Simulation summary

At the RPBE level, DyNiSi (101) (space group Pnma, orthorhombic) shows an Ead of O using RPBE of -1.63 eV. According to RPBE, Ni3GeTe2 (0001) (space group P6_3/mmc, hexagonal) has an Ead of O using RPBE of 2.29 eV, an energy of adsorption of OOH (GGA-RPBE) of 4.55 eV and a ΔE_O* − ΔE_OOH* from RPBE of -2.26 eV. At the RPBE level, C16 Zr2Ni (211) shows an Ead of O using RPBE of -2.75 eV.